Computed values

1. rhombohedral Sc4AuCu2Zn (space group R-3m): r²SCAN unit cell volume (hexagonal axes, 24 atoms) 431.8 Å³
2. monoclinic Ge2BiSbTe5 (space group Cm): LDA unit cell volume 541.5 Å³, number of formula units Z 2
3. cubic ScGa15N16 (space group I-43m): HSE unit cell volume 739.8 Å³, number of atoms in the cell 64, volume per atom 11.56 Å³
4. tetragonal Ba2Sr2Hg (space group I4/mmm): r²SCAN unit cell volume 501.3 Å³, number of formula units Z 2
5. orthorhombic CsRbCaBrI3 (space group Imm2): r²SCAN unit cell volume 659.8 Å³, number of formula units Z 2, volume per atom 47.13 Å³
6. monoclinic Mo2S3Se (space group Cm): PET-OMat-S+D3(BJ) (machine-learned potential) unit cell volume 215.3 Å³, number of formula units Z 2
7. trigonal Cr2WNi9 (space group P-3m1): MACE-MPA-0 (machine-learned potential) unit cell volume (12 atoms) 139.3 Å³, volume per atom 11.61 Å³
8. hexagonal Y2TeSeH2 (space group P-6m2): PET-OMat-S (machine-learned potential) unit cell volume (Z = 1) 108.6 Å³, volume per atom 18.10 Å³
9. orthorhombic LaSbS2F2 (space group Pmn21): SCAN+rVV10 unit cell volume (Z = 2) 228.0 Å³
10. rhombohedral Ti6GaO (space group R-3): vdW-DF3-opt1 unit cell volume (hexagonal axes, 24 atoms) 352.6 Å³, volume per atom 14.69 Å³
11. tetragonal VFe2 (space group I4/mmm): r²SCAN unit cell volume 73.68 Å³, number of formula units Z 2
12. monoclinic Zr3Au6Fe2Co (space group C2/m): BEEF-vdW unit cell volume 408.3 Å³, number of formula units Z 2, volume per atom 17.01 Å³
13. cubic EuO (space group Fm-3m): r2SCAN+D3 unit cell volume (8 atoms) 127.0 Å³
14. PtCo3Ni (space group Cm): PET-OMat-S (machine-learned potential) unit cell volume (10 atoms) 121.0 Å³
15. hexagonal NiTe: MACE-MPA-0 (machine-learned potential) unit cell volume 74.95 Å³, number of formula units Z 2
16. monoclinic SrSbO2Cl (space group P21/m): SevenNet-0 (machine-learned potential) unit cell volume 221.4 Å³, number of formula units Z 2, volume per atom 22.14 Å³
17. xenotime-type LuPO4: GGA-PBE unit cell volume (24 atoms) 284.2 Å³
18. wurtzite HgS: r²SCAN unit cell volume (4 atoms) 104.8 Å³, volume per atom 26.19 Å³
19. spinel MgRh2O4: GGA-PBEsol unit cell volume (56 atoms) 627.8 Å³
20. Ti3TaMg2C2 (space group P3m1): r²SCAN unit cell volume (8 atoms) 123.7 Å³
21. rhombohedral YFeO3 (space group R-3c): r²SCAN unit cell volume (hexagonal axes, 30 atoms) 341.1 Å³
22. rhombohedral Nb4SiC5 (space group R3m): rev-vdW-DF2 unit cell volume (hexagonal axes) 375.6 Å³, number of atoms in the cell 30
23. tetragonal FeNi2InN (space group P4/mmm): r²SCAN unit cell volume (5 atoms) 57.70 Å³
24. orthorhombic BaAg4Te3 (space group Cmcm): HSEsol unit cell volume 874.6 Å³, number of formula units Z 4
25. hexagonal Nb2Fe3Co (space group P63/mmc): MACE-MPA-0 (machine-learned potential) unit cell volume 158.1 Å³, number of atoms in the cell 12
26. CaAl2Ge2 (space group P-3m1): AM05 unit cell volume (5 atoms) 106.3 Å³
27. MgZr3 (space group Pmmn): EAM (force field) unit cell volume 179.8 Å³, number of atoms in the cell 8
28. hexagonal AlB7As8 (space group P-6m2): PBE+D3(BJ) unit cell volume 304.2 Å³, number of atoms in the cell 16, volume per atom 19.01 Å³
29. Ti3Pt12Cu (space group P4/mmm): r²SCAN unit cell volume (16 atoms) 238.3 Å³
30. rhombohedral Sb2TeS2 (space group R-3m): optB86b-vdW unit cell volume (hexagonal axes) 404.8 Å³, number of atoms in the cell 15, volume per atom 26.99 Å³
31. Sc3WO (space group Pm-3m): GGA-PBEsol unit cell volume (5 atoms) 80.20 Å³
32. monoclinic In4Ga2As3Sb3 (space group C2): r²SCAN unit cell volume (Z = 2) 709.1 Å³